DFT results

* Pd5Se8 in I-4m2, neutral Pd-on-Se antisite (3-fold site), 26-atom cell: OFR2 electronic density of states near the Fermi level (within about 0.4 eV) 0.465 states/eV per atom
* Np2BrF6 in C2/m: r2SCAN meta-GGA effective density of states at the valence band edge at 300 K 1e+21 cm^-3, separation of the two highest valence bands in the VBM spin channel 0.26 eV, energy spacing ΔE between the α- and β-spin valence-band tops 1.60 eV
* Al2Se3 in Pna21, -1.6% uniaxial strain along [100]: r2SCAN meta-GGA harmonic average of the effective mass of holes over crystal directions 0.409 m_0, strain energy 1.682 meV per atom, σ_uniaxial (tensile > 0) -1.412 GPa
* Y2Hf4C3N3 in P2/c, (2,2) superlattice: PET-OMat-S (machine-learned potential) formation energy from the elements -1.35 eV/atom
* CrMn2Pt in P4/mmm: r2SCAN meta-GGA (remark: metallic, and in good metals electrons carry most of the heat) bulk-to-shear modulus ratio 1.60, longitudinal sound velocity 4.81 km s⁻¹, shear wave velocity 2.81 km s⁻¹, average sound velocity 3.12 km s⁻¹, Debye temperature 381 K, minimum lattice thermal conductivity 0.98 W/(m K)
* Ba5B29O4 in P21/c: r2SCAN meta-GGA magnetic moment per atom 0.00 μ_B/atom
* zinc-blende GaAs in F-43m, Ga on As's site: HSE06 hybrid DFT (0/1+) CTL above the VBM 0.20 eV, (0/1+) CTL below the CBM 1.15 eV, (1-/0) CTL above the VBM 0.44 eV, (1-/0) CTL below the CBM 0.91 eV, (2-/1-) CTL above the VBM 0.71 eV, (2-/1-) CTL below the CBM 0.63 eV
* Mn8Ge2B3 in Pmmn: r2SCAN meta-GGA 44 component of the elastic stiffness tensor in Voigt notation 92.3 GPa, 55 component of the elastic stiffness tensor in Voigt notation 105 GPa, 66 component of the elastic stiffness tensor in Voigt notation 133 GPa
* titanium niobium oxide TiNbO4 in Cm: r2SCAN+U me* (8° from [001]) 1.1 m_0, electron effective mass along the b axis 1.2 m_0, mn* at 8° to the bc-plane normal 10 m_0
* GaAl2N3 in Cm: r2SCAN meta-GGA 44 component of the elastic stiffness tensor in Voigt notation 123 GPa, 55 component of the elastic stiffness tensor in Voigt notation 136 GPa, 66 component of the elastic stiffness tensor in Voigt notation 117 GPa, 15 component of the elastic stiffness tensor in Voigt notation -19.3 GPa, 25 component of the elastic stiffness tensor in Voigt notation 15.8 GPa, 35 component of the elastic stiffness tensor in Voigt notation 14.6 GPa
* ZnTe(110) with a Ti5Si3 overlayer: r2SCAN with HSE06 band edges (remark: this method failed a lab check: a barrier's change between two contacts on one III–V crystal; this method failed a lab check: a barrier's change between two nitrides or other such compounds on Si or Ge) n-type barrier height 0.798 eV, p-type barrier height 1.16 eV
* Li2CrTi2S6 in C2/m: r2SCAN meta-GGA shortest Cr–S distance 2.42 Å, shortest Ti–S distance 2.42 Å, shortest Li–S distance 2.57 Å
* intermetallic YNiZnGa2 in I-4m2: r2SCAN meta-GGA wavelength of the reflectance dip 570 nm, reflectance at the dip minimum 38 %
* barium bismuth chromium oxide BaBiCr2O8 in C2/m: r2SCAN meta-GGA Curie temperature 109 K, mean-field ordering temperature 141 K, θCW 141 K, magnon band width 201 meV
* intermetallic Pt9Zn2In in P4/mmm: r2SCAN meta-GGA volume per atom 15.2 Å³ per atom
* Hf3Ni2Ge3 in Cmcm: r2SCAN meta-GGA Ge 4p PDOS per atom integrated over occupied states 3.1, centroid of the occupied Ge 4p PDOS (EF = 0) -3.80 eV
* FeI2Br in Imm2: r2SCAN+U+rVV10 mean Bader charge on iron atoms 1.24 e, mean Bader charge on iodine atoms -0.37 e, mean Bader charge on bromine atoms -0.50 e
* Na5At4Cl in I4/mmm: r2SCAN+rVV10 shifted to the HSE06 gap n(0) 1.92, optical permittivity ε_opt 3.67, real refractive index (589 nm) 1.98, birefringence in the long-wavelength limit 0.007, birefringence Δn at 589 nm 0.009, Abbe's number 19
* Cu2MoS4 in P-42m: HSE06 + spin-orbit coupling S (undoped, 900 K) 177 uV/K
* Fe3O2(PO4)2 in P21/c: HSE06 hybrid DFT calculated smallest direct band-gap energy Eg,dir 2.11 eV
* sulvanite copper niobium sulfide, chlorine-for-sulfur substitution (Cl(S)): r2SCAN with HSE06 band edges (0/1+) CTL above the VBM 1.71 eV, (0/1+) CTL below the CBM 0.92 eV, (1-/0) CTL above the VBM 2.59 eV, (1-/0) CTL below the CBM 0.04 eV
* rubidium sodium iridium oxide Rb3NaIr2O9 in P63/mmc: r2SCAN meta-GGA magnetic moment per atom 0.00 μ_B/atom
* Zr2CN in P4/mmm: r2SCAN meta-GGA ΔSC 0.36 meV, relative variation of the superconducting energy gap Δ 59 %, London magnetic penetration depth 39 nm, SC coherence length (ξ) 350 nm, γ (with electron-phonon mass enhancement) 3.3 mJ/(K² mol of formula units), DOS at EF summed over both spin channels 0.23 per eV per atom
* Cs2OsCl5F in I4mm: r2SCAN+rVV10 E above hull 5 meV per atom, E_coh 3.68 eV/atom, ρ 4.25 g/cm³, E_form (SOC) -1.720 eV/atom